PtTaTiW in F-43m by EAM (force field) → bulk modulus 200 GPa
In4Te3 (tetraindium tritelluride) in Pnnm by r2SCAN+rVV10 → bulk modulus 31 GPa
HoPt2Si2 in P4/nmm by r2SCAN → bulk modulus 170 GPa
face-centered cubic iridium by BLYP → bulk modulus 295 GPa [experimental value: bulk modulus 360 GPa (fcc, powder, 298 K, XRD compression EoS fit)]
Ba4CaMo3O12 in Immm by r2SCAN+U → bulk modulus 145 GPa
AuBr2ClCs4 in P2/m by PBEsol → bulk modulus 12 GPa
Ba3Y4O9 in R-3c by r2SCAN → bulk modulus 114 GPa
Cu2FS in Imma by r2SCAN → bulk modulus 52 GPa
PdAu2Ga2 in C2/m by r2SCAN → bulk modulus 115 GPa
Ba2Br2HgO2 in C2/m by r2SCAN+rVV10 → bulk modulus 41 GPa
AuAsO2 in C2 by r2SCAN+rVV10 → bulk modulus 43 GPa
AgAlSe4Zn2 in I-42m by r2SCAN → bulk modulus 63 GPa
NiAs-type nickel(II) telluride by r2SCAN → bulk modulus 54 GPa [experimental value: bulk modulus 103 GPa]
Ba3CrO6 in Cmc21 by r2SCAN → bulk modulus 37 GPa
marcasite-type ruthenium diantimonide in Pnnm by r2SCAN+rVV10 → bulk modulus 131 GPa
SrCuCrSe3 in P21/m by r2SCAN → bulk modulus 56 GPa